First-principles data

Formula; Space group; Method; Result
Ca3PdIn3Sn2; P-62m, hexagonal; DFT (r2SCAN); "magnitude of the Pd quadrupole coupling constant 36.1 MHz; highest zero-field quadrupole resonance frequency of the Pd nuclei 10.8 MHz; electric field gradient V_zz at In -9.17 ×10²¹ V/m²; η_Q(In) 0.13; magnitude of the In quadrupole coupling constant 171 MHz; highest zero-field quadrupole resonance frequency of the In nuclei 28.5 MHz"
BaTb2ZnO5; Pnma, orthorhombic; DFT (r2SCAN); "magnitude of the Zn quadrupole coupling constant 12.8 MHz; highest zero-field quadrupole resonance frequency of the Zn nuclei 3.82 MHz"
Ti2Pd8Sb; C2/m, monoclinic; DFT (r2SCAN); "magnitude of the Sb quadrupole coupling constant 127 MHz; highest zero-field quadrupole resonance frequency of the Sb nuclei 35.0 MHz"
CsRbCaBr4; I4mm, tetragonal; r2SCAN+rVV10; "magnitude of the Rb quadrupole coupling constant 4.35 MHz; highest zero-field quadrupole resonance frequency of the Rb nuclei 2.18 MHz; electric field gradient V_zz at Ca -0.43 ×10²¹ V/m²; η_Q(Ca) 0.00; magnitude of the Ca quadrupole coupling constant 0.421 MHz; highest zero-field quadrupole resonance frequency of the Ca nuclei 0.090 MHz"
KCuCrCl6; C2, monoclinic; r2SCAN+U+rVV10; "magnitude of the Cu quadrupole coupling constant 99.3 MHz; highest zero-field quadrupole resonance frequency of the Cu nuclei 49.6 MHz; electric field gradient V_zz at Cr 1.66 ×10²¹ V/m²; η_Q(Cr) 0.02; magnitude of the Cr quadrupole coupling constant 6.03 MHz; highest zero-field quadrupole resonance frequency of the Cr nuclei 3.02 MHz"
MnSbO4; Cmmm; r2SCAN+U; "magnitude of the Sb quadrupole coupling constant 96.8 MHz; highest zero-field quadrupole resonance frequency of the Sb nuclei 28.7 MHz"
Ca2IrCu3; R-3m; DFT (r2SCAN); "magnitude of the Cu quadrupole coupling constant 37.5 MHz; highest zero-field quadrupole resonance frequency of the Cu nuclei 18.9 MHz"
YMgInAl; Pmmm; DFT (r2SCAN); "magnitude of the Al quadrupole coupling constant 8.36 MHz; highest zero-field quadrupole resonance frequency of the Al nuclei 2.27 MHz"
Na2Co2TeO6; C2/m; r2SCAN+U; "magnitude of the Co quadrupole coupling constant 107 MHz; highest zero-field quadrupole resonance frequency of the Co nuclei 23.0 MHz; electric field gradient V_zz at Te 3.78 ×10²¹ V/m²; η_Q(Te) 0.35"
ScHf2Rh; Immm; DFT (r2SCAN); "magnitude of the Hf quadrupole coupling constant 1450 MHz; highest zero-field quadrupole resonance frequency of the Hf nuclei 294 MHz; electric field gradient V_zz at Rh -5.04 ×10²¹ V/m²; η_Q(Rh) 0.29"
Nb2GeSiSb2; P-4m2; DFT (r2SCAN); "magnitude of the Ge quadrupole coupling constant 60.4 MHz; highest zero-field quadrupole resonance frequency of the Ge nuclei 10.1 MHz; electric field gradient V_zz at Si -5.34 ×10²¹ V/m²; η_Q(Si) 0.00; electric field gradient V_zz at Sb 6.60 ×10²¹ V/m²; η_Q(Sb) 0.05"
Cr2MnRu; Pmmm, orthorhombic; DFT (r2SCAN); "magnitude of the Ru quadrupole coupling constant 20.0 MHz; highest zero-field quadrupole resonance frequency of the Ru nuclei 5.55 MHz"
Sr2CuO2Br; R-3m, rhombohedral; DFT (r2SCAN); "magnitude of the Cu quadrupole coupling constant 53.7 MHz; highest zero-field quadrupole resonance frequency of the Cu nuclei 26.9 MHz; electric field gradient V_zz at O 5.55 ×10²¹ V/m²; η_Q(O) 0.00; magnitude of the O quadrupole coupling constant 3.43 MHz; highest zero-field quadrupole resonance frequency of the O nuclei 1.03 MHz"
CaCo2SiAs; I4mm, tetragonal; DFT (r2SCAN); "magnitude of the As quadrupole coupling constant 63.2 MHz; highest zero-field quadrupole resonance frequency of the As nuclei 31.6 MHz"
CaCu2Sb2; I4/mmm, tetragonal; DFT (r2SCAN); "magnitude of the Cu quadrupole coupling constant 1.30 MHz; highest zero-field quadrupole resonance frequency of the Cu nuclei 0.652 MHz; electric field gradient V_zz at Sb 23.3 ×10²¹ V/m²; η_Q(Sb) 0.00; magnitude of the Sb quadrupole coupling constant 306 MHz; highest zero-field quadrupole resonance frequency of the Sb nuclei 91.7 MHz"
LaRuGa; Pnma; DFT (r2SCAN); "magnitude of the Ru quadrupole coupling constant 106 MHz; highest zero-field quadrupole resonance frequency of the Ru nuclei 31.0 MHz; electric field gradient V_zz at Ga 5.33 ×10²¹ V/m²; η_Q(Ga) 0.74; magnitude of the Ga quadrupole coupling constant 22.1 MHz; highest zero-field quadrupole resonance frequency of the Ga nuclei 12.0 MHz"
Ca3ZnMnO6; R-3c, rhombohedral; r2SCAN+U; "magnitude of the Zn quadrupole coupling constant 12.4 MHz; highest zero-field quadrupole resonance frequency of the Zn nuclei 3.72 MHz; electric field gradient V_zz at Mn -0.045 ×10²¹ V/m²; η_Q(Mn) 0.00; magnitude of the Mn quadrupole coupling constant 0.359 MHz; highest zero-field quadrupole resonance frequency of the Mn nuclei 0.108 MHz"
Au4GaSb; P-1, triclinic; DFT (r2SCAN); "magnitude of the Sb quadrupole coupling constant 79.6 MHz; highest zero-field quadrupole resonance frequency of the Sb nuclei 23.0 MHz"
BaCaPdAg; R3m; DFT (r2SCAN); "magnitude of the Ca quadrupole coupling constant 4.65 MHz; highest zero-field quadrupole resonance frequency of the Ca nuclei 0.997 MHz; electric field gradient V_zz at Pd 0.88 ×10²¹ V/m²; η_Q(Pd) 0.00; magnitude of the Pd quadrupole coupling constant 14.0 MHz; highest zero-field quadrupole resonance frequency of the Pd nuclei 4.20 MHz"
La2MnVS6; P21/c, monoclinic; DFT (r2SCAN); "magnitude of the Mn quadrupole coupling constant 6.95 MHz; highest zero-field quadrupole resonance frequency of the Mn nuclei 1.91 MHz; electric field gradient V_zz at V -3.36 ×10²¹ V/m²; η_Q(V) 0.70; magnitude of the V quadrupole coupling constant 4.23 MHz; highest zero-field quadrupole resonance frequency of the V nuclei 0.859 MHz"
TiNi2Rh; P4/mmm, tetragonal; DFT (r2SCAN); "magnitude of the Ni quadrupole coupling constant 9.14 MHz; highest zero-field quadrupole resonance frequency of the Ni nuclei 4.59 MHz; electric field gradient V_zz at Rh -8.04 ×10²¹ V/m²; η_Q(Rh) 0.00"
KCoTc2O8; P-3, trigonal; r2SCAN+U; "magnitude of the Co quadrupole coupling constant 87.8 MHz; highest zero-field quadrupole resonance frequency of the Co nuclei 18.8 MHz; electric field gradient V_zz at Tc 4.01 ×10²¹ V/m²; η_Q(Tc) 0.00; magnitude of the Tc quadrupole coupling constant 12.5 MHz; highest zero-field quadrupole resonance frequency of the Tc nuclei 2.09 MHz"
marcasite-type MnSb2; Pnnm; DFT (r2SCAN); "magnitude of the Sb quadrupole coupling constant 215 MHz; highest zero-field quadrupole resonance frequency of the Sb nuclei 57.7 MHz"
Ca2Pd2Cu; Immm, orthorhombic; DFT (r2SCAN); "magnitude of the Pd quadrupole coupling constant 200 MHz; highest zero-field quadrupole resonance frequency of the Pd nuclei 53.2 MHz; electric field gradient V_zz at Cu 4.94 ×10²¹ V/m²; η_Q(Cu) 0.76; magnitude of the Cu quadrupole coupling constant 26.3 MHz; highest zero-field quadrupole resonance frequency of the Cu nuclei 14.3 MHz"
K2ZrH6; Ama2, orthorhombic; DFT (r2SCAN); "magnitude of the Zr quadrupole coupling constant 24.2 MHz; highest zero-field quadrupole resonance frequency of the Zr nuclei 6.83 MHz"
La2PtAl3; P63/mmc, hexagonal; DFT (r2SCAN); "magnitude of the Al quadrupole coupling constant 5.21 MHz; highest zero-field quadrupole resonance frequency of the Al nuclei 1.43 MHz"
Sr2CmRuO6; P21/c; DFT (r2SCAN); "magnitude of the Ru quadrupole coupling constant 7.19 MHz; highest zero-field quadrupole resonance frequency of the Ru nuclei 2.09 MHz"
MgCo2NiC; P4/mmm, tetragonal; DFT (r2SCAN); "magnitude of the Co quadrupole coupling constant 50.7 MHz; highest zero-field quadrupole resonance frequency of the Co nuclei 10.9 MHz; electric field gradient V_zz at Ni 2.01 ×10²¹ V/m²; η_Q(Ni) 0.00; magnitude of the Ni quadrupole coupling constant 7.86 MHz; highest zero-field quadrupole resonance frequency of the Ni nuclei 3.93 MHz"
Sr2RuZn6; P-3m1, trigonal; DFT (r2SCAN); "magnitude of the Ru quadrupole coupling constant 6.35 MHz; highest zero-field quadrupole resonance frequency of the Ru nuclei 1.91 MHz; electric field gradient V_zz at Zn -4.70 ×10²¹ V/m²; η_Q(Zn) 0.12; magnitude of the Zn quadrupole coupling constant 13.9 MHz; highest zero-field quadrupole resonance frequency of the Zn nuclei 4.15 MHz"
Mg2Co3P; R-3m, rhombohedral; DFT (r2SCAN); "magnitude of the Co quadrupole coupling constant 34.7 MHz; highest zero-field quadrupole resonance frequency of the Co nuclei 7.39 MHz; electric field gradient V_zz at P -3.16 ×10²¹ V/m²; η_Q(P) 0.00"
CaTa2F11; Ibam, orthorhombic; DFT (r2SCAN); "magnitude of the Ta quadrupole coupling constant 1531 MHz; highest zero-field quadrupole resonance frequency of the Ta nuclei 316 MHz"
CaMg5Pd2; Immm, orthorhombic; DFT (r2SCAN); "magnitude of the Pd quadrupole coupling constant 28.8 MHz; highest zero-field quadrupole resonance frequency of the Pd nuclei 8.43 MHz"